r2SCAN meta-GGA gives orthorhombic Ru5V2As (No. 55) a net moment of 0.0 μB per atom.
HSE06 with spin–orbit coupling predicts that valence-band holes in orthorhombic AlNa3As2 (No. 72) has a Seebeck coefficient at 300 K (doping 1e+18 per cm³) of 642 μV/K, a Seebeck coefficient at 300 K (doping 1e+19 per cm³) of 444 μV/K, a Seebeck coefficient at 300 K (doping 1e+20 per cm³) of 255 μV/K and a Seebeck coefficient at 300 K (doping 1e+21 per cm³) of 93 μV/K.
r2SCAN meta-GGA predicts that the (011) face of orthorhombic CuHo2Ge6 (No. 38) (outermost layer a half-occupied layer of Ge, subsurface Ge and Ge) has a work function of 4.4 eV.
r2SCAN meta-GGA predicts that hexagonal TaHfB4 (No. 191) has a shear modulus of 236 GPa, a Young's modulus of 554 GPa, a Poisson ratio of 0.18, a density of 11.8 g/cm³, a hydrostatic bulk modulus of 285 GPa and a universal anisotropy index of 0.17.
r2SCAN meta-GGA gives monoclinic lanthanum niobate an electron self-trapping energy of 0.69 eV, a depth of the self-trapped electron's level of 1.67 eV and a depth of the level of an electron self-trapped on Nb of 1.67 eV.
r²SCAN+SOC predicts that an ultrathin sheet of monoclinic Hf3S4Te2 (No. 12) (1 layer thick) has a work function of 5.0 eV.
PET-OMat-S (machine-learned potential) predicts that cubic IrMoV2 (No. 225) (remark: without LO-TO splitting) has a top optical phonon of 228 cm⁻¹.
r²SCAN+U gives RbLiUCl6 (P-31c) a nearest neighbours (Li–Cl) of 2.61 Å, a nearest neighbours (U–Cl) of 2.64 Å and a nearest neighbours (Rb–Cl) of 3.30 Å.
r²SCAN+U predicts that monoclinic PuAgCsCl5 (No. 15) has an energy above hull of 28 meV/atom and a density of 3.98 g/cm³.
r²SCAN+rVV10 gives monoclinic AlLaTe2 (No. 6) (evaluated at temperature T = 600 K) a lattice thermal conductivity within one 100 nm grain (a) of 2.0 W/(m K), a lattice thermal conductivity within one 100 nm grain (b) of 2.0 W/(m K) and a lattice thermal conductivity within one 100 nm grain (c) of 1.7 W/(m K).
r²SCAN+U shifted to the HSE06 gap predicts that In2CrF6 (P-1) has a refractive index at long wavelengths of 1.69, an electronic permittivity of 2.85, a refractive index at 589 nm of 1.75, a birefringence at long wavelengths of 0.122, a birefringence at 589 nm of 0.168 and an onset of direct absorption at 1 per μm of 2.70 eV.
r²SCAN with spin–orbit coupling predicts that electrons in BaRh2Ge2 (I4/mmm) (remark: The undoped crystal's own electrons and holes change the coefficient by 10 μV/K or more up to 10²⁰ per cm³ at 300 K, up to 10²¹ at 600 K and up to 10²¹ at 900 K, and the second set's often at heavier doping and lower temperature too. Those values hang on the overlap, and on giving electrons and holes the same relaxation time. HSE06 gives these bands no gap) has a highest power factor over relaxation time (300 K) of 0.39 ×10¹⁰ W/(m K² s), a highest power factor over relaxation time (600 K) of 1.3 ×10¹⁰ W/(m K² s) and a highest power factor over relaxation time (900 K) of 2.4 ×10¹⁰ W/(m K² s).